First-principles data

Within r2SCAN meta-GGA, CuSiSr in P6₃/mmc is found to have a cell volume V of 135.7 Å³ and a number of atoms in the cell of 6.
Within r2SCAN meta-GGA, ordered W₀.₅Mo₀.₅O₃ in Amm2 is found to have a cell volume V of 225.6 Å³ and a number of atoms in the cell of 16.
rock salt europium sulfide in Fm3̄m was studied in GGA-PBE, where its cell volume V (Z = 4) equals 199.2 Å³ and its volume per atom equals 24.90 Å³.
Ag5Sn4 in I4/mmm was studied in GGA-PBEsol, where its cell volume V (Z = 2) equals 367.7 Å³ and its volume per atom equals 20.43 Å³.